Simulation summary

## Cu2ZrRuO6 in P1, no. 1
DFT (r2SCAN) results
total spin moment: 0.00 μB per formula unit

## GdOCl in Pmmn
r²SCAN+rVV10 results
total spin moment: 0.00 μB per formula unit

## Y12In11AlS36 in Pm
HSE06+D3 results
total spin moment: 0.00 μB per formula unit

## Mg2CrBi in I4/mmm
r²SCAN+rVV10 results
total spin moment: 4.6 μB per formula unit